ZrMnNi (Imma) | r2SCAN | Zr-site V$_{zz}$ 1.88 ×10²¹ V/m² | Zr quadrupolar asymmetry parameter η$_Q$ 0.65 | Zr quadrupolar coupling constant C$_Q$ (absolute value) 7.99 MHz | highest Zr NQR frequency 2.24 MHz | Mn-site V$_{zz}$ -2.31 ×10²¹ V/m² | Mn quadrupolar asymmetry parameter η$_Q$ 0.14
Nb$_6$TaSb (No. 200) | r2SCAN | Ta-site V$_{zz}$ 0.00 ×10²¹ V/m² | Nb-site V$_{zz}$ -11.2 ×10²¹ V/m² | Nb quadrupolar asymmetry parameter η$_Q$ 0.53 | Nb quadrupolar coupling constant C$_Q$ (absolute value) 86.6 MHz | highest Nb NQR frequency 14.1 MHz | Sb-site V$_{zz}$ 0.00 ×10²¹ V/m²
AuPd$_2$Sr$_8$ (No. 12) | r2SCAN | Pd-site V$_{zz}$ -3.75 ×10²¹ V/m² | Pd quadrupolar asymmetry parameter η$_Q$ 0.13 | Pd quadrupolar coupling constant C$_Q$ (absolute value) 59.8 MHz | highest Pd NQR frequency 17.9 MHz
Bi$_4$Au$_2$Ni (No. 166) | r²SCAN+rVV10 | Ni-site V$_{zz}$ -1.21 ×10²¹ V/m² | Ni quadrupolar asymmetry parameter η$_Q$ 0.00 | Ni quadrupolar coupling constant C$_Q$ (absolute value) 4.73 MHz | highest Ni NQR frequency 2.37 MHz
Cu$_3$ZrY (No. 63) | r2SCAN | Y-site V$_{zz}$ -1.23 ×10²¹ V/m² | Y quadrupolar asymmetry parameter η$_Q$ 0.19 | Zr-site V$_{zz}$ -4.41 ×10²¹ V/m² | Zr quadrupolar asymmetry parameter η$_Q$ 0.11 | Zr quadrupolar coupling constant C$_Q$ (absolute value) 18.7 MHz | highest Zr NQR frequency 5.61 MHz
Zr2NiSi3 (Fmmm) | r2SCAN | Ni-site V$_{zz}$ -4.72 ×10²¹ V/m² | Ni quadrupolar asymmetry parameter η$_Q$ 0.07 | Ni quadrupolar coupling constant C$_Q$ (absolute value) 18.5 MHz | highest Ni NQR frequency 9.25 MHz
K2BaBr6 (P-1) | r²SCAN+rVV10 | K-site V$_{zz}$ 0.54 ×10²¹ V/m² | K quadrupolar asymmetry parameter η$_Q$ 0.66 | K quadrupolar coupling constant C$_Q$ (absolute value) 0.794 MHz | highest K NQR frequency 0.425 MHz | Ba-site V$_{zz}$ 8.79 ×10²¹ V/m² | Ba quadrupolar asymmetry parameter η$_Q$ 0.59
SnTi$_4$Sb (No. 107) | r2SCAN | Sn-site V$_{zz}$ -2.43 ×10²¹ V/m² | Sn quadrupolar asymmetry parameter η$_Q$ 0.23 | Sb-site V$_{zz}$ -1.35 ×10²¹ V/m² | Sb quadrupolar asymmetry parameter η$_Q$ 0.34 | Sb quadrupolar coupling constant C$_Q$ (absolute value) 17.7 MHz | highest Sb NQR frequency 5.19 MHz